Simulation summary

compound & space group & theory & result \\
\hline
SnGeSe2 & Pmc2_1, No. 26 & rVV10 & unit-cell volume 215.4 Å³; number of formula units Z 2 \\
BiHf4Te3 & P-6m2, No. 187 & r2SCAN & unit-cell volume (8 atoms) 190.4 Å³ \\
Ba3V6O17(O2) & P1, No. 1 & r2SCAN & unit-cell volume 859.0 Å³; number of atoms in the cell 56 \\
NiIrSi2 & Pmn21 & PET-OMat-S (machine-learned potential) & unit-cell volume (8 atoms) 108.3 Å³ \\
Pt3Sb & Pm-3m, No. 221 & r2SCAN & unit-cell volume (4 atoms) 66.76 Å³ \\
Ni3Cu3Sn2 & Pm, No. 6 & MACE-MPA-0 (machine-learned potential) & unit-cell volume 108.6 Å³; number of atoms in the cell 8; volume per atom 13.57 Å³ \\
K7LiSc8Cl16F16 & C2, No. 5 & r2SCAN & unit-cell volume (96 atoms) 2107 Å³; volume per atom 21.95 Å³ \\
TaV2P6 & C2/m & r2SCAN & unit-cell volume 519.8 Å³; number of formula units Z 4 \\
RbLaS2 & R-3m & r2SCAN & unit-cell volume (hexagonal axes, 12 atoms) 370.7 Å³ \\
UAl2Si2 & P-3m1, No. 164 & r2SCAN & unit-cell volume 100.7 Å³; number of atoms in the cell 5; volume per atom 20.14 Å³ \\
HgZnTe2 & R3m, No. 160 & r2SCAN & unit-cell volume (hexagonal axes) 381.0 Å³; number of formula units Z 3 \\
Ga4Al2As5P & C222, No. 21 & GFN1-xTB (tight binding) & unit-cell volume 550.1 Å³; number of atoms in the cell 24 \\
MnCo3Ga4 & P4/mmm, No. 123 & r2SCAN & unit-cell volume (Z = 1) 97.68 Å³; volume per atom 12.21 Å³ \\
Ti2NbSi2 & P4/mbm, No. 127 & LDA & unit-cell volume 147.3 Å³; number of atoms in the cell 10 \\
RbSiTe3 & P-1, No. 2 & r2SCAN+rVV10 & unit-cell volume (Z = 2) 366.2 Å³ \\
Sc4CN3 & P4/mmm & r2SCAN & unit-cell volume 93.84 Å³; number of atoms in the cell 8; volume per atom 11.73 Å³ \\